{"formula": "Pd2Rh7La3", "sg": "R-3m", "xc": "DFT (r2SCAN)", "volume [A^3/atom]": 18}
{"formula": "Mg4Pd15Zn", "sg": "P4/mmm", "xc": "DFT (r2SCAN)", "volume [A^3/atom]": 15}
{"formula": "SnTi3C", "sg": "Cmcm", "xc": "DFT (r2SCAN)", "volume [A^3/atom]": 15}
{"formula": "AgPt2Se4", "sg": "P2/m", "xc": "r2SCAN+rVV10", "volume [A^3/atom]": 22}